First-principles data

intermetallic Pt$_2$Al$_3$ in P$\bar{3}$m1, biaxially strained by +1.5% in the (0001) plane by GGA-PBEsol (remark: doubtful) => bare c-axis plasma frequency ω$_p$,c 4.354 eV
intermetallic CuAl$_4$ in I4/mmm by GGA-PBEsol (remark: doubtful) => bare c-axis plasma frequency ω$_p$,c 8.278 eV, ρλ figure of merit for c-axis transport 8.439 10⁻¹⁶ Ω m²